First-principles data

SnSe(010) (Cmcm)/cubic Rb₂O(100) interface by r²SCAN+rVV10 with HSE06 band edges → valence offset (film less substrate) 0.0257 eV, conduction offset (film less substrate) -2.23 eV